First-principles data

MACE-MPA-0 (machine-learned potential) predicts that tetragonal Mn3B (I-42m) has a unit-cell volume (32 atoms) of 300.8 Å³.